{"formula": "Fe2Rh3Ir3", "sg": "#47", "xc": "r2SCAN with spin–orbit coupling", "mL(Fe) with spins along the a direction [μB]": 0.069}